According to r2SCAN+U, CaNiCrO(PO4)2 (Pnma) has an electron density of states mass of 9.0 m_e, an effective density of conduction states at 300 K of 6.8e+20 per cm³, a distance to the next conduction band of its spin of 0.00 eV, a distance to the conduction bottom of the other spin of 1.76 eV, a hole mass of 4.3 m_e and a hole density of states mass of 3.4 m_e.

At the r2SCAN+rVV10 level, UCa2Tl3S6 (C2/m, no. 12) shows an electron density of states mass of 8.0 m_e, an effective density of conduction states at 300 K of 5.7e+20 per cm³, a distance to the next conduction band of its spin of 0.00 eV, a hole density of states mass of 23 m_e, an effective density of valence states at 300 K of 2.8e+21 per cm³ and a distance to the next valence band of its spin of 0.17 eV.

According to r2SCAN meta-GGA, ThTl3F7 (Cm, no. 8) has an electron density of states mass of 1.8 m_e, an effective density of conduction states at 300 K of 6.1e+19 per cm³, a distance to the next conduction band of 0.54 eV, a hole mass of 3.6 m_e, a hole density of states mass of 6.7 m_e and an effective density of valence states at 300 K of 4.4e+20 per cm³.

According to r2SCAN+rVV10, C6H8O5 (P2/c, no. 13) has an electron density of states mass of 1.4 m_e, an effective density of conduction states at 300 K of 4.3e+19 per cm³, a distance to the next conduction band of 0.03 eV, a hole mass of 7.1 m_e, a hole density of states mass of 10 m_e and an effective density of valence states at 300 K of 7.9e+20 per cm³.

According to r2SCAN+rVV10, ErRbGeBr6 (P312, no. 149) has an electron density of states mass of 1.9 m_e, an effective density of conduction states at 300 K of 6.6e+19 per cm³, a distance to the next conduction band of 0.31 eV, a hole mass of 8.8 m_e, a hole density of states mass of 8.6 m_e and an effective density of valence states at 300 K of 6.3e+20 per cm³.

At the r2SCAN+U level, ferrocolumbite (Nb2FeO6) shows an electron density of states mass of 6.6 m_e, an effective density of conduction states at 300 K of 4.3e+20 per cm³, a distance to the next conduction band of its spin of 0.00 eV, a hole mass of 21 m_e, a hole density of states mass of 15 m_e and an effective density of valence states at 300 K of 1.4e+21 per cm³.

According to r2SCAN meta-GGA, NbNa3OF6 (P212121, no. 19) has an electron density of states mass of 46 m_e, an effective density of conduction states at 300 K of 7.7e+21 per cm³, a distance to the next conduction band of 0.00 eV, a hole mass of 29 m_e, a hole density of states mass of 23 m_e and an effective density of valence states at 300 K of 2.8e+21 per cm³.

At the r2SCAN meta-GGA level, Ba2ZnB2O6 (R-3m, no. 166) shows an electron density of states mass of 0.47 m_e, an effective density of conduction states at 300 K of 8e+18 per cm³, a distance to the next conduction band of 1.11 eV, a hole mass of 1.7 m_e, a hole density of states mass of 1.9 m_e and an effective density of valence states at 300 K of 6.7e+19 per cm³.

According to r2SCAN+U, K3Na3CoF8 (R-3m) has an electron density of states mass of 13 m_e, an effective density of conduction states at 300 K of 1.2e+21 per cm³, a distance to the next conduction band of its spin of 0.38 eV, a distance to the conduction bottom of the other spin of 0.27 eV, a hole density of states mass of 27 m_e and an effective density of valence states at 300 K of 3.6e+21 per cm³.

At the r2SCAN+rVV10 level, YTbK2Se4 (P2/m, no. 10) shows an electron density of states mass of 1.3 m_e, an effective density of conduction states at 300 K of 3.8e+19 per cm³, a distance to the next conduction band of 0.00 eV, a hole mass of 0.71 m_e, a hole density of states mass of 1.3 m_e and an effective density of valence states at 300 K of 3.9e+19 per cm³.

According to r2SCAN meta-GGA, CoTl3Na3O8 (R-3m, no. 166) has an electron density of states mass of 0.69 m_e, an effective density of conduction states at 300 K of 1.4e+19 per cm³, a distance to the next conduction band of its spin of 1.18 eV, a distance to the conduction bottom of the other spin of 0.73 eV, a hole mass of 3.2 m_e and a hole density of states mass of 4.9 m_e.

According to r2SCAN+rVV10, C20H18O8 (P-1, no. 2) has an electron density of states mass of 2.7 m_e, an effective density of conduction states at 300 K of 1.1e+20 per cm³, a distance to the next conduction band of 0.89 eV, a hole mass of 4.5 m_e, a hole density of states mass of 6.3 m_e and an effective density of valence states at 300 K of 3.9e+20 per cm³.